Computed values

Q: What does r2SCAN give for D022 HfGa3 (space group I4/mmm)?
A: The electron phonon coupling lambda is 0.29, the three lowest branches share of lambda is 34 %, the superconducting temperature is 0.00 K, the superconducting temperature anisotropic is 0.00 K, the Sommerfeld coefficient with phonon enhancement is 2.9 mJ/(K² mol of formula units) and the states of both spins at Fermi level is 0.24 per eV per atom.

Q: What does PBEsol with spin–orbit coupling give for PtB (space group P-3m1)?
A: The electron phonon coupling lambda is 0.10, the three lowest branches share of lambda is 62 %, the superconducting temperature is 0.00 K, the superconducting temperature anisotropic is 0.00 K, the Sommerfeld coefficient with phonon enhancement is 0.47 mJ/(K² mol of formula units) and the states of both spins at Fermi level is 0.09 per eV per atom.